Simulation summary

Fe2Sr3O7 (I4/mmm) was studied in r²SCAN+U, where its unit cell volume (24 atoms) equals 298.6 Å³.
LiAgB2Si2 (P-3m1) was studied in WC, where its unit cell volume equals 79.86 Å³ and its number of atoms in the cell equals 6.
RhLa2CaO6 (R-3) was studied in GGA-PBEsol, where its volume of the conventional unit cell (hexagonal axes) equals 400.8 Å³, its number of atoms in the cell equals 30 and its volume per atom equals 13.36 Å³.
LiI7O18 (P3) was studied in r²SCAN+rVV10, where its unit-cell volume equals 376.5 Å³ and its number of atoms in the cell equals 26.